{"compound": "AgNiAl3", "space_group": "P3m1", "method": "EAM (force field)", "unit cell volume [Å³]": 85.45, "number of formula units Z": 1}
{"compound": "InPdTi", "space_group": "P-62m", "method": "MACE-MPA-0 (machine-learned potential)", "unit-cell volume [Å³]": 159.4, "number of formula units Z": 3}
{"compound": "Zn2BeSSe2", "space_group": "Imm2", "method": "GGA-PBEsol", "unit cell volume (Z = 2) [Å³]": 233.4, "volume per atom [Å³]": 19.45}
{"compound": "ReMoS4", "space_group": "P-6m2", "method": "DFT-LDA", "unit cell volume (6 atoms) [Å³]": 99.39}
{"compound": "Fe2TaZr", "space_group": "Fm-3m", "method": "r2SCAN meta-GGA", "conventional cell volume [Å³]": 242.9, "number of atoms in the cell": 16}
{"compound": "Y2Zr2MoH6", "space_group": "I4/mmm", "method": "GGA-PBEsol", "volume of the unit cell [Å³]": 261.8, "number of atoms in the cell": 22, "volume per atom [Å³]": 11.90}
{"compound": "PbCl2-type barium iodide", "method": "r2SCAN+D4", "unit cell volume (12 atoms) [Å³]": 509.4}
{"compound": "ordered W0.5Mo0.5S2", "space_group": "P-6m2", "method": "GFN1-xTB (tight binding)", "remark": "doubtful: it relaxed to a cell whose proportions differ from the given one's by over 8%", "unit cell volume [Å³]": 103.8, "number of atoms in the cell": 6}
{"compound": "CuPt-type AlInP2", "method": "PET-OMAD-S (machine-learned potential)", "unit cell volume (hexagonal axes) [Å³]": 273.9, "number of formula units Z": 3}
{"compound": "BaMgSbH", "space_group": "P3m1", "method": "r2SCAN meta-GGA", "conventional cell volume (Z = 1) [Å³]": 103.2}
{"compound": "YRbK2I6", "space_group": "R3", "method": "r2SCAN meta-GGA", "unit cell volume (hexagonal axes) [Å³]": 1484, "number of formula units Z": 3}
{"compound": "MoV2N3", "space_group": "R32", "method": "GGA-PBEsol", "conventional cell volume (hexagonal axes) [Å³]": 159.7, "number of formula units Z": 3}